Mo on amorphous Al2O3 by r2SCAN with HSE06 band edges (remark: a learned potential made the glass; doubtful) => barrier height ΦBp 4.40 eV
Pnma PtSi(101) on R-3m Bi2Se3(0001) by r2SCAN+rVV10 with HSE06 band edges (remark: this method failed a lab check: a barrier's change between two metals on one substrate) => barrier height ΦBp 1.00 eV
Pa-3 copper disulfide (100)/Fm-3m lead sulfide (100) interface by r2SCAN+rVV10 with HSE06 band edges (remark: this method failed a lab check: a barrier's change between two metals on one substrate) => barrier height ΦBp -0.19 eV
NbTi on amorphous HfSiO4 by r2SCAN with HSE06 band edges (remark: a learned potential made the glass; doubtful) => barrier height ΦBp 4.764 eV